First-principles data

Formula & Symmetry & System & Method & Remark & Result \\
\hline
Yb2Ti2O7 (ytterbium dititanate) & Fd-3m & - & revPBE & - & G (polycrystalline average) 87.4 GPa; orientation-averaged Young's modulus 222 GPa; isotropic transverse contraction ratio 0.271; elastic stiffness c11 294 GPa; elastic stiffness c12 95.7 GPa; elastic stiffness c13 95.7 GPa \\
Sr2LaAu2 & P4/mbm & - & DFT (r2SCAN) & - & N(EF) including spin-orbit coupling 0.85 per eV per atom \\
C42H22N8O2 & C2 & - & r2SCAN+rVV10 & - & E_form 0.09 eV/atom \\
Ti2Pt2GaBi & I-42d & (101) surface, ending in half a plane of Pt over TiBi, from the bulk band edges & hybrid DFT (HSE06) & - & surface ionisation energy 4.57 eV \\
RbMn2Br6 & C2/m & - & r2SCAN+U+rVV10 shifted to the HSE06 gap & - & calculated absorption onset energy minus bandgap 0.03 eV; photon energy at which the direct absorption coefficient reaches 10 μm⁻¹ 0.77 eV; direct-transition absorption coefficient α(589 nm) 6.9 per μm; η_max of an ideal 0.5 μm thick solar cell (direct transitions only) 17.2 % \\
Au2O3 (digold trioxide) & Fdd2 & Au interstitial & r2SCAN with HSE06 band edges & - & ZPL (e⁻ capture at q = +2) 1.85 eV; structural relaxation energy after a defect of charge +2 captures an electron 0.10 eV; luminescence band maximum for radiative capture of an electron by the defect with charge +2 1.75 eV; emission linewidth at 300 K for electron capture by the +2 charge state 0.17 eV \\
Fe2AlSi & P4/mmm & - & DFT (r2SCAN) & - & number of 3d electrons per iron atom in filled states 7.2; mean energy of the filled iron 3d states measured from the Fermi level -1.55 eV; number of 3p electrons per aluminum atom in filled states 2.2; mean energy of the filled aluminum 3p states measured from the Fermi level -4.53 eV; number of 3p electrons per silicon atom in filled states 2.8; mean energy of the filled silicon 3p states measured from the Fermi level -4.83 eV \\
Hf2SnN4 & Imma & - & DFT (r2SCAN) & - & volume per atom 13.3 Å^3/atom \\
InGaWO6 & P-31c & - & DFT (r2SCAN) & - & square root of the per-axis mean-square displacement (MSD) of In at 0 K 0.033 Å; square root of the per-axis mean-square displacement (MSD) of Ga at 0 K 0.038 Å; square root of the per-axis mean-square displacement (MSD) of W at 0 K 0.028 Å; square root of the per-axis mean-square displacement (MSD) of O at 0 K 0.053 Å \\
NdAuIn & P-62m & - & DFT (r2SCAN) & - & number of 5d electrons per neodymium atom in filled states 2.2; mean energy of the filled neodymium 5d states measured from the Fermi level -2.41 eV; number of 5d electrons per gold atom in filled states 9.5; mean energy of the filled gold 5d states measured from the Fermi level -5.12 eV; number of 5s electrons per indium atom in filled states 1.2; mean energy of the filled indium 5s states measured from the Fermi level -5.78 eV \\
HCl (hydrogen chloride) & Cmc21 & - & r2SCAN+rVV10 & - & electron DOS effective mass 0.47 mₑ; effective conduction band density of states (300 K) 8.1e+18 per cm³; E_CB2 − E_CB1 1.20 eV; effective hole mass 1.9 mₑ; density of states effective mass of holes 2.5 mₑ; NV (300 K) 1e+20 per cm³ \\
Ni5Si & P-62m & uniaxially strained by +0.75% along [11-20] & PET-MAD-S 1.6 (machine-learned potential) & - & strain-induced change in total energy 0.400 meV atom⁻¹; longitudinal stress in uniaxial tension (+) or compression (−) 1.642 GPa \\
CdIn2S4 (cadmium thioindate) & Fd-3m & conduction-band electrons & HSE06+SOC & - & thermoelectric power (TEP) at 900 K with doping of 1e+18 per cubic centimetre -394 uV/K; thermoelectric power (TEP) at 900 K with doping of 1e+19 per cubic centimetre -206 uV/K; thermoelectric power (TEP) at 900 K with doping of 1e+20 per cubic centimetre -78 uV/K \\
FrFeTe2 & Immm & - & r2SCAN+rVV10 & - & separation of the two highest valence bands in the VBM spin channel 0.19 eV \\
SiH/ZrS3 van der Waals heterostructure & - & - & r2SCAN+rVV10 with HSE06 band edges & this method failed a lab check: barrier for holes & valence band step from SiH to ZrS3 -1.081 eV \\
CsRb4CuO2Se & P4/mmm & - & r2SCAN+rVV10 & - & Cu–O nearest-neighbor distance 1.78 Å; Rb–O nearest-neighbor distance 2.80 Å; Cs–O nearest-neighbor distance 2.88 Å; Rb–Se nearest-neighbor distance 3.68 Å \\
MgRh4CoGa2 & P4/mmm & - & v2-sregTM & - & total magnetic moment per atom 0.33 Bohr magnetons per atom \\
BaV2O2F8 & P-1 & - & r2SCAN+rVV10 & - & formation energy relative to the convex hull 0.0 meV atom⁻¹; cohesive energy 5.22 eV/atom; volumetric mass density 4.14 g/cc \\
Ca2CdI6 & C2/m & - & r2SCAN+rVV10 & - & energy cost of exfoliation per unit area (ΔE_exf) 10.9 meV/Å^2; E_exfol/atom 61 meV atom⁻¹; ionisation energy I of the free-standing layer 6.90 eV \\
PdPtSi2 & P4mm & - & HSE03 & - & electronic density of states near the Fermi level (within about 0.2 eV) 0.148 states/eV per atom \\
NiP2Se6 & C2 & - & r2SCAN+rVV10 & - & formation energy relative to the convex hull 45 meV atom⁻¹; cohesive energy 3.27 eV/atom; volumetric mass density 4.68 g/cc \\
GaRhCl6 & C2 & - & r2SCAN+rVV10 shifted to the HSE06 gap & - & long-wavelength limit of the optical refractive index n∞ 2.05; clamped-ion dielectric permittivity ε(∞) 4.20; index of refraction n for 589 nm light 2.12; long-wavelength refractive-index anisotropy 0.099; 589 nm birefringence 0.119; Abbe number Vd 19 \\
Ti5FeNi4 & P4/mmm & - & DFT (r2SCAN) & - & total magnetic moment per atom 0.00 Bohr magnetons per atom \\
MgVSiO5 & P1 & - & r2SCAN+U & - & C11 283 GPa; C12 110 GPa; C13 71.3 GPa; C22 264 GPa; C23 85.4 GPa; C33 212 GPa \\